r²SCAN+rVV10 predicts that orthorhombic Ca$_{2}$SiSe$_{4}$ [Ama2] has a calculated direct band gap of 2.71 eV.
r²SCAN with HSE06 band edges predicts that a substitutional nitrogen impurity at the oxygen site in tetragonal BaLa$_{2}$PtO$_{5}$ [P4/mbm] (Wyck. 8k, x/a = 0.36, y/b = 0.86, z/c = 0.25) has a zero-phonon line energy E$_{ZPL}$ for capture of an electron by the defect with charge 0 of 2.25 eV, a reorganization energy for electron capture by the q = 0 defect of 0.76 eV, an average phonon energy ⟨ħω⟩ for electron trapping at a defect of charge 0 of 58 meV, a lower-bound estimate of the Huang–Rhys parameter S for electron trapping in charge state 0 of 13.2, a classical CC-diagram barrier to nonradiative electron trapping by a defect of charge 0 of 0.73 eV and a PL band maximum ħω_max for radiative capture of a CBM electron in charge state 0 of 1.49 eV.
r²SCAN+rVV10 with HSE06 band edges gives S vacancy in Sb2S3 [C2/m] (site 4i at 0.43 0 0.15, in the growth that favours it most) (remark: further charges may be stable) a formation energy at the VBM for charge state +2 of -1.07 eV, a formation energy at the VBM for charge state +1 of 0.09 eV, a formation energy at the VBM for charge state 0 of 1.25 eV, a formation energy at the VBM for charge state -1 of 2.60 eV and a formation energy at the VBM for charge state -2 of 3.70 eV.
GAM predicts that rhombohedral Pb$_{4}$SnS$_{4}$Se [R$\bar{3}$m] (biaxial ε$_{∥}$ = -1%, (0001) plane) (remark: without LO-TO splitting) has a highest phonon wavenumber at q = 0 (without LO–TO splitting) of 218 cm⁻¹.
DFT-r2SCAN predicts that hexagonal SmZn$_{3}$P$_{3}$ [P6$_{3}$/mmc] (remark: 4f levels left out) has a slope of E$_{g}$ versus pressure of -30.8 meV/GPa, a calculated V(dE_g/dV) of 2.51 eV, a calculated slope of the minimum direct gap vs. ln(V/V$_{0}$) of 0.42 eV and a bulk modulus under hydrostatic loading of 81.5 GPa.
DFT-HSE06 gives tetragonal Sn$_{2}$MoO$_{6}$ [P4$_{2}$/mnm] a calculated direct band gap of 1.91 eV and a mass density of 6.71 g/cm³.
As measured, Ba(ClO4)2·3H2O (P63/m) has a formation enthalpy of -405.4 kcal/mol for Ba(ClO4)2(H2O)3, or -0.879 eV/atom (298 K). DFT-r2SCAN predicts that hexagonal Ba(ClO$_{4}$)$_{2}$·3H$_{2}$O [P6$_{3}$/m] has a ΔH$_{f}$ of -0.9 eV/atom.
r²SCAN+rVV10 predicts that rhombohedral HgMnSe$_{2}$ [R$\bar{3}$m] has a first-neighbor distance r(Mn–Se) of 2.48 Å and a first-neighbor distance r(Hg–Se) of 3.52 Å.